Rh₃NiLa₂Sb₄ (space group P4̄m2, #115) / r2SCAN / conventional cell volume (10 atoms) 215.5 Å³